Calculations on Cs2AgPdCl5 (P4/mmm) with r2SCAN+rVV10 yield an E above hull of 0.0 meV atom⁻¹, an E_coh of 3.24 eV per atom and a D_calc of 4.18 g/cm3.
With r2SCAN, we obtain for Li4CaYb2As2P2 (Immm) a PDOS(EF) of calcium 3d orbitals per eV per atom of Ca of 0.19, a PDOS(EF) of ytterbium 5d orbitals per eV per atom of Yb of 0.056, a PDOS(EF) of ytterbium 4f orbitals per eV per atom of Yb of 2.53, a PDOS(EF) of arsenic 4s orbitals per eV per atom of As of 0.003, a PDOS(EF) of arsenic 4p orbitals per eV per atom of As of 0.044 and a PDOS(EF) of phosphorus 3p orbitals per eV per atom of P of 0.18.
Calculations on rhombohedral ScHf4C3N2 (R-3m, no. 166) with r2SCAN yield a formation enthalpy of -1.52 eV per atom.
Calculations on tetragonal YPtSi (I4_1md, no. 109) with r2SCAN yield a plasma frequency of 4.37 eV, an rms electron group velocity at EF of 5.34 ×10⁵ m/s, a ρ0λ product of 14.0 ×10⁻¹⁶ Ω m², a minimum plasma frequency of 3.99 eV, a max. plasma freq. of 4.55 eV and a product of resistivity and electron mean free path along the most favourable axis of 12.5 ×10⁻¹⁶ Ω m².
Calculations on monoclinic HgZnTe2 (Cm, no. 8) with r2SCAN+rVV10 yield an electron occupation of the 5d subshell per mercury atom of 10, a band center ε_5d − E_VBM of occupied Hg states of -7.02 eV, an electron occupation of the 3d subshell per zinc atom of 10, a band center ε_3d − E_VBM of occupied Zn states of -7.15 eV, an electron occupation of the 5s subshell per tellurium atom of 1.9 and a band center ε_5s − E_VBM of occupied Te states of -11.35 eV.
With r2SCAN, we obtain for BaPtSb (P-6m2) a plasma energy ħω_p of 4.3 eV, a r.m.s. band velocity at the Fermi level of 0.61 ×10⁶ m/s, a logarithmic moment ωln of the Eliashberg function of 7.5 meV, an Allen–Dynes root-mean-square phonon frequency ω2 of 9.2 meV, a λ⟨(ħω)²⟩ of 56 meV² and a λ-weighted median phonon energy of 6.4 meV.
With r2SCAN+rVV10, we obtain for the platinum silicide (100) [Pnma]/zirconia (111) [Fm-3m] interface a shortest nearest-neighbor distance across the interface of 1.68 Å and an interface dipole barrier of 0.90 eV.
Calculations on ThPdAl (P-62m) with r2SCAN yield an interband contribution to ε2 at 0.5 eV of 48, an interband contribution to ε2 at 0.75 eV of 41, an interband contribution to ε2 at 1 eV of 44, an interband contribution to ε2 at 1.25 eV of 36, an interband contribution to ε2 at 1.5 eV of 39 and an interband contribution to ε2 at 2 eV of 25.